When a LuNiSb(110)/ZnF2(110) stack is calculated with r²SCAN+rVV10, the work of separation is 1.23 J/m², the shortest distance across is 2.13 Å and the interface dipole is -1.33 eV.

We ran r²SCAN+rVV10 on a PdCoO2(01-12)/SiC(110) [F-43m] stack (remark: this method failed a lab check: work of separation) and found that its work of separation is 2.65 J/m².

We ran r²SCAN+rVV10 on an Al(111)/CuAl2(110) stack and found that its work of separation is 2.02 J/m², its shortest distance across is 2.67 Å and its contact potential is -0.37 eV.

We ran r²SCAN+rVV10 on an As2Te3(100)/Ge(100) stack and found that its work of separation is 0.774 J/m², its shortest distance across is 2.34 Å and its interface dipole is -0.312 eV.

When Fe(110) on WO3(010) (monoclinic tungsten trioxide structure) is calculated with r²SCAN+rVV10 (remark: this method failed a lab check: a work of adhesion's change between two substrates), the work of separation is 1.47 J/m², the work of adhesion (at most twice the metal's surface energy) is 1.47 J/m² and the contact angle is 119 degrees.

When a TiSi2(010) [Cmcm]/AlF3(01-12) stack is calculated with r²SCAN+rVV10 (remark: this method failed a lab check: work of separation), the work of separation is 0.740 J/m².

When a FeAl6(111)/Na3OCl(100) stack, fit 2 is calculated with r²SCAN+rVV10 (remark: this method failed a lab check: work of separation), the work of separation is 1.49 J/m².

When an Al(111)/Nb2GaC(0001) stack is calculated with r²SCAN+rVV10, the work of separation is 3.89 J/m², the shortest distance across is 2.68 Å and the contact potential is -0.761 eV.

We ran r²SCAN+rVV10 on an Ir(110)/PbTi3O7(100) stack (remark: this method failed a lab check: work of separation) and found that its work of separation is 1.30 J/m².

We ran r²SCAN+rVV10 on P-6m2 InSe(0001) on Fm-3m CeO2(111) and found that its work of separation is 0.416 J/m², its shortest distance across is 3.39 Å and its interface dipole is -0.386 eV.

When F-43m CdS(110) on Fd-3m CoAl2O4(110) is calculated with r²SCAN+rVV10, the work of separation is 1.12 J/m², the shortest distance across is 2.32 Å and the interface dipole is -0.289 eV.

When a SrSe(100)/PbTe(100) stack is calculated with r²SCAN+rVV10, the work of separation is 0.785 J/m², the shortest distance across is 3.16 Å and the interface dipole is -0.948 eV.

When Fm-3m Ag(111) on P-3m1 Cs2PtC2(10-10) is calculated with r²SCAN+rVV10 (remark: this method failed a lab check: work of separation), the work of separation is 0.42 J/m².

When a Ta5N6(0001)/trigonal La2O3(0001) stack is calculated with r²SCAN+rVV10 (remark: this method failed a lab check: work of separation), the work of separation is 1.54 J/m².

We ran r²SCAN+rVV10 on an YAg(110)/Ti5Te4(100) stack and found that its work of separation is 0.99 J/m², its shortest distance across is 2.89 Å and its contact potential is -0.39 eV.

When a Cu(100)/Ba2ZnO3(001) stack is calculated with r²SCAN+rVV10 (remark: this method failed a lab check: work of separation), the work of separation is 1.07 J/m².

When a TiO2(100) [P4_2/mnm]/AlGaAs2(001) [zincblende (100)] stack is calculated with r²SCAN+rVV10, the work of separation is 0.359 J/m², the shortest distance across is 1.87 Å and the interface dipole is 0.654 eV.

We ran r²SCAN+rVV10 on an AlN(10-10)/HfGeO4(001) stack and found that its work of separation is 1.47 J/m², its shortest distance across is 1.81 Å and its interface dipole is 0.00934 eV.

When the Ir(111)/rock salt-structured NaCl(110) interface is calculated with r²SCAN+rVV10 (remark: this method failed a lab check: a work of adhesion's change between two substrates), the work of separation is 0.63 J/m², the work of adhesion (at most twice the metal's surface energy) is 0.63 J/m² and the contact angle is 142 degrees.

We ran r²SCAN+rVV10 on a cubic GeTe(110)/SiO2(110) [I-42d] stack, fit 2 and found that its work of separation is 1.08 J/m², its shortest distance across is 1.80 Å and its interface dipole is -2.41 eV.

We ran r²SCAN+rVV10 on a cubic GaN(110)/GaAs(110) stack and found that its work of separation is 1.39 J/m², its shortest distance across is 1.94 Å and its interface dipole is -0.24 eV.

When a cubic C(100)/KCl(100) stack, fit 3 is calculated with r²SCAN+rVV10, the work of separation is 0.330 J/m² and the shortest distance across is 3.09 Å.

When a Mo3B2(100)/TiSi(001) stack is calculated with r²SCAN+rVV10, the work of separation is 4.11 J/m², the shortest distance across is 2.09 Å and the contact potential is -0.149 eV.

When the Ti(0001)/niobium monoxide-structured NbO(110) interface is calculated with r²SCAN+rVV10 (remark: this method failed its lab check), the work of separation is 4.25 J/m², the work of adhesion (at most twice the metal's surface energy) is 4.25 J/m² and the contact angle is 40 degrees.